Q: What does r²SCAN+rVV10 give for K2NpBr4Cl2 in C2/m?
A: The energy above the convex hull is 15 meV/atom, the atomisation energy per atom is 3.69 eV/atom, the crystal density is 4.01 g/cm³ and the E$_{form}$ (SOC) is -1.982 eV/atom.

Task: estimate the r2SCAN result for NaCuAsO$_{4}$ in P2$_{1}$/c, monoclinic.
Answer: energy above the convex hull 0.0 meV/atom, atomisation energy per atom 4.15 eV/atom and crystal density 4.46 g/cm³

Task: estimate the r²SCAN+rVV10 result for C22H18Br4O4 in C2/m.
Answer: energy above the convex hull 230 meV/atom, atomisation energy per atom 4.93 eV/atom and crystal density 2.13 g/cm³

Q: What does r²SCAN+rVV10 give for C$_{12}$H$_{17}$NO$_{6}$ in P2$_{1}$, monoclinic?
A: The energy above the convex hull is 148 meV/atom, the atomisation energy per atom is 4.73 eV/atom and the crystal density is 1.50 g/cm³.

Q: What does r²SCAN+rVV10 give for CdPaBr$_{6}$ in C2/m, monoclinic?
A: The energy above the convex hull is 42 meV/atom, the atomisation energy per atom is 3.54 eV/atom, the crystal density is 5.21 g/cm³ and the E$_{form}$ (SOC) is -1.401 eV/atom.

Task: estimate the r2SCAN result for Cu$_{2}$CdSnS$_{4}$ in Pmn2$_{1}$, orthorhombic.
Answer: energy above the convex hull 9 meV/atom, atomisation energy per atom 3.52 eV/atom, crystal density 4.76 g/cm³ and E$_{form}$ (SOC) -0.523 eV/atom
Measurements on Cu2CdSnS4 (stannite, I-42m) find a density of 4.778 g/cm³ (300 K, X-ray).

Q: What does r²SCAN+rVV10 give for K4CePu3S8 in R-3m?
A: The energy above the convex hull is 0.0 meV/atom, the atomisation energy per atom is 4.75 eV/atom and the crystal density is 4.93 g/cm³.

Task: estimate the r²SCAN+rVV10 result for nissonite (Cu$_{2}$Mg$_{2}$(PO$_{4}$)$_{2}$(OH)$_{2}$·5H$_{2}$O).
Answer: energy above the convex hull 1 meV/atom, atomisation energy per atom 4.35 eV/atom and crystal density 2.85 g/cm³
In experiments on it, the density is 2.73 g/cm³ (nissonite).

Q: What does r2SCAN give for K$_{6}$TlF$_{12}$ in R$\bar{3}$, rhombohedral?
A: The energy above the convex hull is 34 meV/atom, the atomisation energy per atom is 3.27 eV/atom, the crystal density is 2.99 g/cm³ and the E$_{form}$ (SOC) is -2.331 eV/atom.

Task: estimate the r2SCAN result for BaPd$_{2}$S$_{3}$ in P4$_{1}$2$_{1}$2, tetragonal.
Answer: energy above the convex hull 18 meV/atom, atomisation energy per atom 4.29 eV/atom and crystal density 5.17 g/cm³

Q: What does r2SCAN give for Na$_{2}$ZrSeS$_{2}$ in C2/m, monoclinic?
A: The energy above the convex hull is 5 meV/atom, the atomisation energy per atom is 4.37 eV/atom and the crystal density is 3.50 g/cm³.

Task: estimate the r²SCAN+rVV10 result for Na$_{2}$TcI$_{6}$ in R$\bar{3}$, rhombohedral.
Answer: energy above the convex hull 9 meV/atom, atomisation energy per atom 2.72 eV/atom, crystal density 4.68 g/cm³ and E$_{form}$ (SOC) -0.753 eV/atom

Task: estimate the r2SCAN result for NaAlMo$_{2}$O$_{8}$ in C2/c, monoclinic.
Answer: energy above the convex hull 0.0 meV/atom, atomisation energy per atom 5.63 eV/atom and crystal density 3.66 g/cm³
As measured, it has a density of 3.638 g/cm³ (monoclinic, theoretical density from crystal structure).

Task: estimate the r2SCAN result for Ho$_{2}$OSeF$_{2}$ in P6$_{3}$/m, hexagonal (remark: 4f levels left out).
Answer: energy above the convex hull 0.0 meV/atom and crystal density 8.24 g/cm³

Q: What does r²SCAN+U give for Cu$_{2}$Fe$_{2}$Ge$_{4}$O$_{13}$ in P2$_{1}$/m, monoclinic?
A: The energy above the convex hull is 27 meV/atom and the crystal density is 4.88 g/cm³.

Q: What does r²SCAN+rVV10 give for Rb$_{3}$TeS$_{2}$ in P$\bar{6}$2m, hexagonal?
A: The energy above the convex hull is 42 meV/atom, the atomisation energy per atom is 2.90 eV/atom, the crystal density is 3.23 g/cm³ and the E$_{form}$ (SOC) is -1.043 eV/atom.